Calculated properties

crystal, space group, theory, result
Mg2Ca4Sb3As, Cm, WC, cell volume 569.3 Å³; number of formula units Z 2
GaRu47Co16, Cm, r2SCAN, cell volume (128 atoms) 1636 Å³; volume per atom 12.78 Å³